Computed values

r²SCAN+U predicts that Sr3NiRhO6 (R-3c) has a modulus of elasticity in shear of 58.2 GPa, a Young's modulus (Y) of 150 GPa, a Poisson's ratio of 0.29, a ρ of 5.88 g/cm³, an incompressibility K of 120 GPa and an elastic anisotropy (universal index) of 0.29.
r²SCAN with HSE06 band edges gives a missing O atom in Bi$_2$Pt$_2$O$_7$ (Fd$\bar{3}$m) (site 8a at 0.12 0.12 0.12, in equilibrium with the phases into which the crystal would decompose) (remark: further charges may be stable) a defect formation energy of the +2 charge state for E$_F$ at the valence band edge of -1.89 eV.
r²SCAN+D3(BJ)-ATM gives Mg2Hf2SbAs (Cmcm) (-0.5% biaxial strain in the (001) plane) a DOS near E$_F$ (about ±0.4 eV) of 0.399 states/eV per atom, a strain energy per atom of 0.699 meV per atom and a direction-averaged in-plane stress σ$_{ip}$ (positive for tension) of -1.078 GPa.
PBEsol predicts that InAl7As5Bi3 (R3m) has an enthalpy of formation of -0.2 eV/atom.